BiMgO2I in P4mm was studied in r2SCAN+rVV10, where its conventional cell volume equals 103.5 Å³ and its number of formula units Z equals 1.
Within r2SCAN, monoclinic YScTe₄ in C2/c, #15 is found to have a conventional cell volume of 713.7 Å³ and a number of atoms in the cell of 24.
tetragonal MoGeSi in I4mm, #107 was studied in LDA, where its volume of the conventional unit cell (Z = 2) equals 83.19 Å³ and its volume per atom equals 13.87 Å³.
Within PBE, ReWMoO9 in P2/m is found to have a volume of the conventional unit cell (Z = 1) of 180.1 Å³.
cubic Ba₆N₂BiAs in Fm3̄m, #225 was studied in r2SCAN, where its volume of the conventional unit cell equals 1317 Å³ and its number of formula units Z equals 4.
monoclinic CsRbIn₂I₄ in C2, #5 was studied in r2SCAN, where its cell volume V equals 794.8 Å³ and its number of formula units Z equals 2.
orthorhombic CsUO₃I in Cmcm, #63 was studied in r2SCAN, where its conventional cell volume (24 atoms) equals 645.4 Å³.
Within PBE, monoclinic Dy₂MnCu₆Zn₃ in P2/m, #10 is found to have a unit cell volume of 189.8 Å³ and a number of atoms in the cell of 12.
Within HSE06, tetragonal ZnCN₂ in I4̄2d, #122 is found to have a unit cell volume (32 atoms) of 430.1 Å³.
Ba2Au6GaGe in Immm was studied in r2SCAN, where its unit cell volume equals 502.8 Å³, its number of formula units Z equals 2 and its volume per atom equals 25.14 Å³.
Within PBEsol, AgAlGeSeS3 in P1 is found to have a cell volume (7 atoms) of 154.6 Å³.
orthorhombic Mg₄V₂O₇ in Cmce, #64 was studied in PBE+U, where its cell volume (Z = 4) equals 556.9 Å³.
monoclinic NiSi in C2/m, #12 was studied in PBEsol, where its cell volume V (8 atoms) equals 99.02 Å³.
rhombohedral In₂AlGaO₆ in R3, #146 was studied in PBE, where its cell volume (hexagonal axes) equals 331.0 Å³ and its number of atoms in the cell equals 30.
Within PBE, tetragonal CrB in I4₁/amd, #141 is found to have a cell volume of 133.3 Å³, a number of atoms in the cell of 16 and a volume per atom of 8.331 Å³.
Within r2SCAN, triclinic Ba₅IrO₈ in P1̄, #2 is found to have a cell volume (Z = 1) of 261.0 Å³.
Within r2SCAN, tetragonal VMoNi₁₂Ga₂ in I4/mmm, #139 is found to have a unit cell volume of 356.6 Å³ and a number of formula units Z of 2.
Zr3C2 in R3m was studied in PET-OMAD-S (machine-learned potential), where its cell volume (hexagonal axes, 15 atoms) equals 231.6 Å³.
Within MACE-MPA-0 (machine-learned potential), hexagonal FeCo₅ in P6̄m2, #187 is found to have a cell volume V of 66.96 Å³ and a number of atoms in the cell of 6.
rhombohedral WTiS₂Se₂ in R3m, #160 was studied in rVV10, where its cell volume (hexagonal axes, Z = 3) equals 368.7 Å³.
Within PET-OMat-S (machine-learned potential), orthorhombic HfTaCo₆Al₄ in Pmm2, #25 is found to have a cell volume (12 atoms) of 155.2 Å³.
Within r2SCAN, Y2MgMnC in P4/mmm is found to have a cell volume of 101.6 Å³ and a number of atoms in the cell of 5.
Within PBEsol, SiGe in R-3m is found to have a volume of the conventional unit cell (hexagonal axes, 12 atoms) of 255.9 Å³.
Within PET-OMat-S (machine-learned potential), rock-salt AlSb in Fm-3m is found to have a unit cell volume of 190.0 Å³, a number of formula units Z of 4 and a volume per atom of 23.75 Å³.